Ni2Pd6Au3 (space group P-1) was studied in DFT (r2SCAN), where its enthalpy of formation equals -0.02 eV/atom.

Li$_{3}$O (space group #164) was studied in DFT (r2SCAN), where its enthalpy of formation equals -1.47 eV/atom.